DFT results

DFT-PBE gives Pt2GeSi (space group P21/m) a unit cell volume (8 atoms) of 129.2 Å³.
DFT-r2SCAN gives tetragonal TaOF2 (space group P4/mmm) a unit cell volume (Z = 1) of 64.01 Å³.
rVV10 gives orthorhombic Pd2S3 (space group Pmmn) a unit-cell volume (10 atoms) of 218.8 Å³.
DFT-r2SCAN predicts that tetragonal VNi12In3 (space group P4/mmm) has a conventional cell volume (Z = 1) of 194.6 Å³.
DFT-PBE gives YMn8Ni4 (space group I4/mmm) a conventional cell volume (26 atoms) of 346.8 Å³.
DFT-r2SCAN gives Sn2CdSeTe2 (space group C2) a volume of the unit cell (Z = 2) of 350.9 Å³.
DFT-r2SCAN gives trigonal TaHfC2 (space group P-3m1) a conventional cell volume of 49.60 Å³ and a number of formula units Z of 1.
DFT-PBE gives tetragonal Ca2TiRuO6 (space group I4/m) a cell volume V (20 atoms) of 231.8 Å³ and a volume per atom of 11.59 Å³.